Simulation summary

ordered Na<sub>1.5</sub>Li<sub>0.5</sub>PuO<sub>3</sub> (C2/m) | HSE | calculated minimum direct band gap: 2.98 eV
BiGa2S4 (P4/nnc) | r2SCANh | calculated minimum direct band gap: 3.53 eV | calculated E<sub>gap</sub> with SO coupling: 2.51 eV | density: 4.55 g/cc | formation energy ΔE<sub>cp</sub> relative to the most competing phases: -33 meV atom⁻¹
AlSe<sub>2</sub>O<sub>5</sub>F (P2/c) | HSE | calculated minimum direct band gap: 5.96 eV | calculated E<sub>gap</sub> with SO coupling: 5.91 eV
MnLiK<sub>2</sub>H<sub>6</sub> (P-3m1) | HSE | calculated minimum direct band gap: 2.87 eV
C<sub>15</sub>H<sub>8</sub>Co<sub>2</sub>MoO<sub>8</sub> (P-1) | r2SCAN+rVV10 | calculated minimum direct band gap: 2.03 eV
Ba3SnAs4 (Pnma) | HSE | calculated minimum direct band gap: 1.21 eV | calculated E<sub>gap</sub> with SO coupling: 1.06 eV | calculated direct gap E<sub>g</sub>,dir with spin-orbit coupling included: 1.18 eV
Na2HfSnS4 (P2/m) | r²SCAN | calculated minimum direct band gap: 0.28 eV | calculated E<sub>gap</sub> with SO coupling: 0.07 eV
C<sub>12</sub>H<sub>10</sub>N<sub>10</sub>Zn (P-1) | HSE | calculated minimum direct band gap: 4.36 eV | calculated E<sub>gap</sub> with SO coupling: 4.32 eV
AlBr<sub>3</sub>·6H<sub>2</sub>O (R-3c) | HSE | calculated minimum direct band gap: 5.55 eV | calculated E<sub>gap</sub> with SO coupling: 5.51 eV
AlPbCsSe<sub>3</sub> (Cmcm) | r2SCAN+rVV10 | calculated minimum direct band gap: 1.50 eV | calculated E<sub>gap</sub> with SO coupling: 1.18 eV
YMnO<sub>5</sub>B (P-1) | r2SCAN+U | calculated minimum direct band gap: 2.69 eV
BiSr<sub>2</sub>NaO (P4/mmm) | r2SCAN+rVV10 | calculated minimum direct band gap: 0.68 eV | calculated E<sub>gap</sub> with SO coupling: 0.25 eV
BiLaSrBaO<sub>6</sub> (P222) | HSE | calculated minimum direct band gap: 3.72 eV | calculated E<sub>gap</sub> with SO coupling: 3.53 eV | calculated direct gap E<sub>g</sub>,dir with spin-orbit coupling included: 3.76 eV
MoC<sub>3</sub>OS<sub>2</sub>Cl<sub>7</sub> (Pc) | HSE | calculated minimum direct band gap: 2.46 eV
K3InF4 (Pmn21) | r²SCAN | calculated minimum direct band gap: 3.88 eV
Pa<sub>2</sub>MgS<sub>5</sub> (Pbam) | HSE | calculated minimum direct band gap: 0.67 eV